[r²SCAN with HSE06 band edges] cubic GaN, S dopant on a N site (SN) (remark: further charges may be stable): donor level (+/0) above Ev = 2.98 eV, donor ionization energy (+/0) = 0.02 eV; vs experiment: GaN (P63mc): defect level below the conduction band = 48 meV (for S, donor, S-implanted and annealed, uncertainty 10 meV, temperature-dependent Hall), defect level below the conduction band = 48 meV (for S, donor, ion-implanted)
[r²SCAN with HSE06 band edges] BaLa2ZnS5 [I4/mcm], La vacancy (remark: further charges may be stable): transition level (+/3-) above Ev = 0.82 eV, transition level (+/3-) below Ec = 1.52 eV
[r²SCAN+rVV10 with HSE06 band edges] Ca2Bi2Se5 [P-3m1], Sn dopant on a Bi site (SnBi): donor level (+/0) above Ev = 0.49 eV, donor ionization energy (+/0) = 0.95 eV, acceptor ionization energy (0/-) = 0.64 eV, acceptor level (0/-) below Ec = 0.80 eV
[DD-RSH-CAM] GaAlTe3 [Cc], Te on Ga's site (remark: further charges may be stable): transition level (3+/+) above Ev = 0.18 eV, transition level (3+/+) below Ec = 1.43 eV, donor level (+/0) above Ev = 0.49 eV, donor ionization energy (+/0) = 1.12 eV, acceptor ionization energy (0/-) = 0.62 eV, acceptor level (0/-) below Ec = 0.99 eV
[HSE06 hybrid DFT] sillenite Bi12SiO20, Si vacancy (VSi) (remark: further charges may be stable): double donor level (2+/+) above Ev = 0.43 eV, double donor level (2+/+) below Ec = 3.18 eV, transition level (+/-) above Ev = 1.36 eV, transition level (+/-) below Ec = 2.25 eV, transition level (-/4-) above Ev = 1.38 eV, transition level (-/4-) below Ec = 2.22 eV
[DD-RSH-CAM] CdCN2 [R-3m], Li dopant on a Cd site (LiCd): acceptor ionization energy (0/-) = 0.09 eV, acceptor level (0/-) below Ec = 4.48 eV
[HSE06 hybrid DFT] Ba3SrSb2O9 [P-1], W dopant on a Sb site (WSb), crystallographic site 2i, (x, y, z) = (0.31, 0.65, 0.34): donor level (+/0) above Ev = 4.05 eV, donor ionization energy (+/0) = 1.07 eV, acceptor ionization energy (0/-) = 4.06 eV, acceptor level (0/-) below Ec = 1.07 eV
[HSE06 hybrid DFT] Mg2HgTe3 [Cc], Li dopant on a Hg site (LiHg): acceptor ionization energy (0/-) = 0.08 eV, acceptor level (0/-) below Ec = 2.00 eV
[r2SCAN meta-GGA] wurtzite AlN [P6_3mc], O–Si complex (ON–SiAl) (remark: at or just beyond a band edge in HSE06): double acceptor level (-/2-) above Ev = 5.17 eV
[r²SCAN with HSE06 band edges] BeCdSi2P4 [I-4], Dy dopant on a Cd site (DyCd) (remark: 4f levels left out): donor level (+/0) above Ev = 1.82 eV, donor ionization energy (+/0) = 0.24 eV
[r²SCAN with HSE06 band edges] ordered Mg0.8Hg0.2S [R3m], H interstitial (H(i)): transition level (+/-) above Ev = 1.61 eV, transition level (+/-) below Ec = 0.67 eV
[HSE06 hybrid DFT] Al4SnSe7 [Pc], antisite Se on the Al sublattice (SeAl): acceptor ionization energy (0/-) = 1.10 eV, acceptor level (0/-) below Ec = 2.11 eV, transition level (-/3-) above Ev = 2.16 eV, transition level (-/3-) below Ec = 1.05 eV